DFT results

When Zn2SnTe4 (P-42m) is calculated with r2SCAN+D3(BJ)-ATM, the cell volume (Z = 1) is 221.4 Å³. We ran r2SCAN meta-GGA on Ti4O5 (I4/m) and found that its cell volume is 180.2 Å³ and its number of formula units Z is 2. We ran AM05 on LaZn (Imma) and found that its cell volume is 192.6 Å³ and its number of formula units Z is 4. We ran r2SCAN+rVV10 on PdTe3 (P63mc) and found that its cell volume is 649.0 Å³ and its number of atoms in the cell is 24. When MgBeZn2S4 (R3m) is calculated with PET-MAD-S 1.6 (machine-learned potential), the cell volume (hexagonal axes, 24 atoms) is 456.5 Å³. We ran DFT-LDA on VSnS4 (P2/m) and found that its cell volume (6 atoms) is 111.9 Å³. When cristobalite-type boron phosphate (I-4) is calculated with BEEF-vdW, the cell volume (Z = 2) is 129.7 Å³. We ran MACE-MPA-0 (machine-learned potential) on Mn6PbGeC2 (P4/mmm) and found that its cell volume (10 atoms) is 123.9 Å³ and its volume per atom is 12.39 Å³. When Ag2AlGaTe4 (I-4) is calculated with PW91, the cell volume (16 atoms) is 511.7 Å³. When YAu3P2 (P21/m) is calculated with r2SCAN+rVV10, the cell volume is 219.6 Å³ and the number of formula units Z is 2. We ran MACE-MPA-0 (machine-learned potential) on TaNb3As4O4 (Cm) and found that its cell volume is 501.6 Å³ and its number of formula units Z is 2. When ScGaO (R-3) is calculated with r2SCAN meta-GGA, the cell volume (hexagonal axes) is 3054 Å³, the number of atoms in the cell is 216 and the volume per atom is 14.14 Å³. We ran r2SCAN meta-GGA on Cd2SnS4 (I-42m) and found that its cell volume is 375.3 Å³ and its number of atoms in the cell is 14. We ran r2SCAN meta-GGA on CoCuP (P4/nmm) and found that its cell volume is 68.06 Å³ and its number of atoms in the cell is 6. When YNiP (P63/mmc) is calculated with r2SCAN meta-GGA, the cell volume (Z = 4) is 202.2 Å³ and the volume per atom is 16.85 Å³. We ran MS2 on InMgBi (P4/nmm) and found that its cell volume (6 atoms) is 166.1 Å³. When ZrCoAs (P-42m) is calculated with SevenNet-0 (machine-learned potential), the cell volume is 207.2 Å³, the number of atoms in the cell is 12 and the volume per atom is 17.27 Å³. When KNaTa2O6 (R3) is calculated with r2SCAN meta-GGA, the cell volume (hexagonal axes, 30 atoms) is 375.0 Å³. We ran DFT (PBEsol) on Ti2V2C3 (R-3m) and found that its cell volume (hexagonal axes, Z = 3) is 218.3 Å³. When Cd2TeS (P-4m2) is calculated with DFT (PBEsol), the cell volume is 116.5 Å³ and the number of formula units Z is 1. We ran HSE06 hybrid DFT on La2AuCuGe2 (P-6m2) and found that its cell volume (Z = 1) is 138.6 Å³. We ran SCAN on IrCuAl (Fmmm) (remark: doubtful: it relaxed to a cell whose proportions differ from the given one's by over 8%) and found that its cell volume is 317.8 Å³, its number of atoms in the cell is 24 and its volume per atom is 13.24 Å³. When K2SnHfSe4 (P2/m) is calculated with r2SCAN+SOC, the cell volume is 225.6 Å³ and the number of formula units Z is 1. We ran HSE06 hybrid DFT on cobalt fluoride (CoF2) (P-31m) and found that its cell volume is 104.1 Å³ and its number of formula units Z is 3.